First-principles data

1. Na₆Zn₄O₆(O₂) in P1̄, no. 2: r2SCAN+rVV10 compression modulus 70 GPa
2. MgMnO3 in R-3: PBEsol+DMFT at 600 K, paramagnetic maximum root-mean-square z component of the instantaneous local moment in DMFT 3.16 μ_B, largest screened local moment along one axis from paramagnetic DMFT 2.97 μ_B, paramagnetic bandgap E_g calculated with DMFT 2.74 eV
3. Ag₂MgSnSe₄ in I4̄, no. 82, electron transport: HSE06 + SOC 300 K Seebeck coefficient when doped to 1e+18 carriers per cubic centimeter -250 μV K⁻¹, 300 K Seebeck coefficient when doped to 1e+19 carriers per cubic centimeter -93 μV K⁻¹, 300 K Seebeck coefficient when doped to 1e+20 carriers per cubic centimeter -26 μV K⁻¹
4. YPu4O10 in I4/m: r2SCAN+U average Bader volume per Y atom 11.9 Å^3, average Bader volume per Pu atom 14.9 Å^3, average Bader volume per O atom 12.2 Å^3